When alpha-Al is calculated with DFT (r2SCAN), the unit cell volume (4 atoms) is 63.40 Å³.
We ran DFT (r2SCAN) on DyCo2SiB (P4/mmm) and found that its unit cell volume is 130.6 Å³, its number of atoms in the cell is 10 and its volume per atom is 13.06 Å³.
When Mg2Si2Bi3Sb (C2) is calculated with SevenNet-l3i5 (machine-learned potential), the unit cell volume is 540.2 Å³ and the number of atoms in the cell is 16.
We ran DFT (r2SCAN) on NiSi9 (Cmcm) and found that its unit cell volume is 750.8 Å³ and its number of atoms in the cell is 40.